Simulation summary

Q: What does DFT (r2SCAN) give for RhNi3Zr4(001) (Pmm2, No. 25) (no spin)?
A: The surface energy is 1.61 J/m2.

Q: What does DFT (r2SCAN) give for ZrSr3Se5 (C2/c, No. 15)?
A: The density is 4.48 g/cm³, the energy above competing phases is 115 meV/atom and the cohesive energy is 4.63 eV/atom.